compound, symmetry, functional, bulk modulus [GPa]
AgAl2Ni6, Fmmm, PET-OMat-S (machine-learned potential), 166
Na4O12OsSn2V, P-1, DFT-r2SCAN, 138